K2CdO2 [Pbcn], O vacancy by HSE (remark: further charges may be stable) → (2+/+) double donor level above the valence band 1.05 eV, (2+/+) double donor level below the conduction band 1.68 eV, (+/0) donor level above the valence band 1.71 eV, (+/0) donor level below the conduction band 1.02 eV